Calculated properties

According to DFT (PBEsol), Ir<sub>2</sub>NiCuAl<sub>6</sub> (space group Amm2) has a unit cell volume of 270.7 Å³ and a number of formula units Z of 2.
At the PBEsol+D3(BJ) level, BaBiSbO6 (space group P312) shows a unit cell volume (9 atoms) of 149.2 Å³.
According to AM05, Ta<sub>3</sub>Ti<sub>5</sub> (space group P4/mmm) (remark: doubtful: it relaxed to a cell whose proportions differ from the given one's by over 8%) has a unit cell volume (8 atoms) of 134.4 Å³.
At the optB88-vdW level, IrPt<sub>2</sub> (space group I4/mmm) shows a unit cell volume (Z = 2) of 92.40 Å³.
According to PET-OMAD-S (machine-learned potential), Ag12CuIn3 (space group P4/mmm) has a unit cell volume of 273.9 Å³ and a number of formula units Z of 1.
According to MS1, high-pressure clinoenstatite (MgSiO3) (space group C2/c) has a unit cell volume of 409.2 Å³ and a number of formula units Z of 8.
At the HSE06 hybrid DFT level, rutile-type palladium(II) fluoride shows a unit cell volume of 85.26 Å³ and a number of formula units Z of 2.
According to DFT (PBEsol), Li<sub>2</sub>VMoO<sub>4</sub> (space group C2/m) has a unit cell volume of 135.4 Å³ and a number of atoms in the cell of 16.